Simulation summary

Cu₂ZnSiTeS₃ (Cm), Al-on-Zn substitution (Al(Zn)), in the growth limit that most favours this defect by r2SCAN with HSE06 band edges (remark: further charges may be stable) => formation energy E_f of the defect with charge +1 for a Fermi level at the top of the valence band 0.14 eV, formation energy E_f of the defect with charge 0 for a Fermi level at the top of the valence band 1.67 eV, formation energy E_f of the defect with charge -1 for a Fermi level at the top of the valence band 3.05 eV